DFT results

- Cl5 Cs2 Tl3 (C2/m, monoclinic): r2SCAN+rVV10 E_hull 52 meV atom⁻¹, cohesive energy 3.13 eV per atom, mass density 4.92 g/cm^3, energy of formation including the spin-orbit interaction -1.561 eV per atom
- CeMg2H7 (P41212): r2SCAN E_hull 4 meV atom⁻¹, cohesive energy 2.79 eV per atom, mass density 3.50 g/cm^3
- Na4 O12 Si3 Sn2 (R-3c, rhombohedral): r2SCAN E_hull 5 meV atom⁻¹, cohesive energy 5.25 eV per atom, mass density 3.88 g/cm^3, energy of formation including the spin-orbit interaction -2.438 eV per atom
- Rb3Ca2NpO6 (C2/m): r2SCAN E_hull 0.0 meV atom⁻¹, cohesive energy 5.00 eV per atom, mass density 5.41 g/cm^3, energy of formation including the spin-orbit interaction -2.699 eV per atom
- Ca5 Mg1 S6 (C2/m, monoclinic): r2SCAN E_hull 24 meV atom⁻¹, cohesive energy 4.79 eV per atom, mass density 2.60 g/cm^3
- Ba1 Bi1 O6 Sb1 Sr1 (R3, rhombohedral): r2SCAN E_hull 21 meV atom⁻¹, cohesive energy 4.79 eV per atom, mass density 7.08 g/cm^3, energy of formation including the spin-orbit interaction -2.165 eV per atom
- Cr3 Mn2 Na1 S8 (R3m, rhombohedral): r2SCAN E_hull 56 meV atom⁻¹, cohesive energy 4.00 eV per atom, mass density 3.41 g/cm^3
- Fe2 Hf1 O6 Sn1 (P1, triclinic): r2SCAN+U E_hull 35 meV atom⁻¹, mass density 7.20 g/cm^3, energy of formation including the spin-orbit interaction -2.299 eV per atom
- Zn3Sb2(NH3)12S8·2NH3 (P-1, triclinic): r2SCAN+rVV10 E_hull 0.0 meV atom⁻¹, cohesive energy 3.33 eV per atom, mass density 2.07 g/cm^3, energy of formation including the spin-orbit interaction -0.425 eV per atom
- Bi1 F5 Ni1 (C2/c, monoclinic): r2SCAN+U E_hull 68 meV atom⁻¹, mass density 5.65 g/cm^3, energy of formation including the spin-orbit interaction -2.335 eV per atom
- Ag1 Ga5 Te8 (C2, monoclinic): r2SCAN+rVV10 E_hull 0.0 meV atom⁻¹, cohesive energy 3.10 eV per atom, mass density 5.71 g/cm^3, energy of formation including the spin-orbit interaction -0.352 eV per atom
- Tl4GeSe4 (C2/c): r2SCAN+rVV10 E_hull 0.0 meV atom⁻¹, cohesive energy 3.15 eV per atom, mass density 7.61 g/cm^3, energy of formation including the spin-orbit interaction -0.401 eV per atom; vs experiment: Tl4GeSe4 (monoclinic): density = 7.644 g/cm³ (X-ray density)
- S4 Sc1 Ta1 (C2/m, monoclinic): r2SCAN+rVV10 E_hull 20 meV atom⁻¹, cohesive energy 5.67 eV per atom, mass density 4.62 g/cm^3, energy of formation including the spin-orbit interaction -1.524 eV per atom
- Br7 Cs2 Mn2 Rb1 (I4/mmm, tetragonal): r2SCAN+U+rVV10 E_hull 24 meV atom⁻¹, mass density 4.20 g/cm^3
- C16H12Cl2O4 (P-1, triclinic): r2SCAN+rVV10 E_hull 244 meV atom⁻¹, cohesive energy 5.12 eV per atom, mass density 1.57 g/cm^3
- F4 Mn3 O2 (Pmn2_1, orthorhombic): r2SCAN+U E_hull 44 meV atom⁻¹, mass density 4.34 g/cm^3